| formula | symmetry | functional | harmonic lattice specific heat at T = 298 K at the r²SCAN+U level [J/(mol K)] |
|---|---|---|---|
| Li4MoO5 | P-1 | r2SCAN+U, harmonic, at constant volume | 185 |